r²SCAN predicts that Ba1 Cr4 S7 (P21/c) has an average on-site force constant of Ba of 38 N/m, an average on-site force constant of Cr of 179 N/m and an average on-site force constant of S of 136 N/m.

r²SCAN predicts that Hf1 Mg2 S4 (P4122) has a VB1–VB2 splitting of 0.00 eV.

r²SCAN gives La2Ir3Ge (R-3m) an EFG tensor eigenvalue V_zz for La of 7.29 ×10²¹ V/m², an EFG asymmetry parameter η at the La site of 0.00, an absolute value of eQV_zz/h at the lanthanum nucleus of 36.3 MHz, a highest ν_NQR(La) of 7.78 MHz and an EFG asymmetry parameter η at the Ge site of 0.00.

GGA-PBEsol predicts that Cd1 Ga4 P4 Se1 (R3m) (in the CdGa4As4Se lattice) has a lowest zone-centre optic mode frequency (negative when imaginary) of 40.25 cm⁻¹.